Calculated properties

* Sc3Sn4 (space group Cmcm): DFT (r2SCAN) hull distance 73 meV atom⁻¹, cohesion energy 4.12 eV per atom, DOS at E_F 0.40 per eV per atom, bare electronic specific heat coefficient γ 6.51 mJ/(mol K²), crystal density 5.97 g/cm^3, E_form (SOC) -0.529 eV per atom
* Sr5Ti4MoO15 (space group Cmmm): r2SCAN+U hull distance 5 meV atom⁻¹, DOS at E_F 0.03 per eV per atom, bare electronic specific heat coefficient γ 1.5 mJ/(mol K²), crystal density 5.28 g/cm^3
* Ti3Ir2Pt (space group Cmmm): DFT (r2SCAN) hull distance 38 meV atom⁻¹, cohesion energy 6.60 eV per atom, DOS at E_F 0.79 per eV per atom, bare electronic specific heat coefficient γ 11.22 mJ/(mol K²), crystal density 13.32 g/cm^3, E_form (SOC) -0.927 eV per atom
* VFeCo2 (space group R-3m): DFT (r2SCAN) hull distance 176 meV atom⁻¹, cohesion energy 4.71 eV per atom, DOS at E_F 0.77 per eV per atom, bare electronic specific heat coefficient γ 7.24 mJ/(mol K²), crystal density 8.25 g/cm^3
* EuBr2F (space group P6_3/mmc): r2SCAN+rVV10 hull distance 41 meV atom⁻¹, cohesion energy 4.14 eV per atom, DOS at E_F 0.92 per eV per atom, bare electronic specific heat coefficient γ 8.64 mJ/(mol K²), crystal density 5.60 g/cm^3
* Sr2Ir4Sn3Bi (space group P-4m2): DFT (r2SCAN) hull distance 95 meV atom⁻¹, cohesion energy 4.85 eV per atom, DOS at E_F 0.49 per eV per atom, bare electronic specific heat coefficient γ 11.6 mJ/(mol K²), crystal density 11.03 g/cm^3, E_form (SOC) -0.402 eV per atom
* Zn2NiPaO6 (space group C2/c): r2SCAN+U hull distance 108 meV atom⁻¹, DOS at E_F 0.06 per eV per atom, bare electronic specific heat coefficient γ 1.4 mJ/(mol K²), crystal density 7.02 g/cm^3, E_form (SOC) -2.229 eV per atom
* Mn3Zn5 (space group Cmmm): DFT (r2SCAN) hull distance 22 meV atom⁻¹, cohesion energy 2.22 eV per atom, DOS at E_F 0.40 per eV per atom, bare electronic specific heat coefficient γ 7.52 mJ/(mol K²), crystal density 7.25 g/cm^3